DFT results

We ran rev-vdW-DF2 on CoTe2 (P-3m1) and found that its cell volume V is 67.16 Å³, its number of formula units Z is 1 and its volume per atom is 22.39 Å³.

When Ba2CrO6Ru (P63mc, no. 186) is calculated with DFT (r2SCAN), the conventional cell volume (20 atoms) is 266.4 Å³.

We ran DFT (r2SCAN) on PdSnTe2Zr2 (P-4m2, no. 115) and found that its cell volume V (Z = 1) is 137.5 Å³.

We ran DFT (r2SCAN) on Hf4N3 (I4/mmm, no. 139) and found that its conventional cell volume (Z = 2) is 185.3 Å³.

When GaPt2Sn2 (P63/mmc, no. 194) is calculated with DFT (r2SCAN), the cell volume V (10 atoms) is 204.3 Å³.

When NbIr2Co (P4/mmm) is calculated with DFT-PBEsol, the cell volume (Z = 1) is 54.82 Å³ and the volume per atom is 13.71 Å³.

We ran DFT (r2SCAN) on LiPtScSi (F-43m, no. 216) and found that its unit cell volume (16 atoms) is 235.7 Å³ and its volume per atom is 14.73 Å³.

When B2Li3O6Y (P21/c, no. 14) is calculated with DFT (r2SCAN), the cell volume V (24 atoms) is 249.4 Å³ and the volume per atom is 10.39 Å³.